First-principles data

We ran r2SCAN on Ti6Al4C7 [P-6m2] and found that its net magnetic moment is 0.00 μB/formula unit.
When NbNi4 [R-3m] is calculated with PBEsol+SOC (remark: another spin order may be lower), the total magnetic moment is 1.78 μB/formula unit.
When hexagonal LaNi3Cu2 [P6/mmm, No. 191] is calculated with r2SCAN, the net magnetic moment is 0.00 μB/formula unit.
When tetragonal TiNb2Mn3 [P4/mmm, No. 123] is calculated with AM05, the net moment is 0.43 μB/formula unit.
When orthorhombic MnFeO3 [Ibca, No. 73] is calculated with r²SCAN+U, the total spin moment is 0.00 μB per formula unit.
We ran r²SCAN+U on Rb3K3PuBr8 [R-3m] and found that its magnetic moment is 6.0 μB/formula unit.
We ran HSEsol on Ba2GdInTe5 [Cmc21] and found that its net moment is 7.00 μB/formula unit.
We ran r2SCAN on monoclinic Bi2Si2O7 [C2/m, No. 12] and found that its net magnetic moment is 0.00 μB/formula unit.
We ran r²SCAN+rVV10 on LaPaN2Se [Amm2] and found that its magnetic moment is 0.00 μB per formula unit.
We ran r2SCAN on Y2ZrCo2 [Immm] and found that its total magnetic moment is 0.00 μB/formula unit.
We ran r²SCAN+rVV10 on tetragonal LaLuTe3 [P4/mmm, No. 123] and found that its net moment per formula unit is 0.00 μB.
We ran PBEsol on Hf3V5Zn2 [Amm2] (remark: another spin order may be lower) and found that its magnetic moment per formula unit is 1.16 μB.
When orthorhombic Eu2SeS3 [Imm2, No. 44] is calculated with r2SCAN (remark: another spin order may be lower), the net moment per formula unit is 12.0 μB.
We ran r²SCAN+rVV10 on orthorhombic MgZn2Se2S [Cmc21, No. 36] and found that its net magnetisation is 0.00 μB per formula unit.
When orthorhombic RhPSe [Pca21, No. 29] is calculated with PBE, the total spin moment is 0.00 μB/formula unit.
When CsFeCl4 [P21/c] is calculated with r²SCAN+U+rVV10, the net moment per formula unit is 0.00 μB.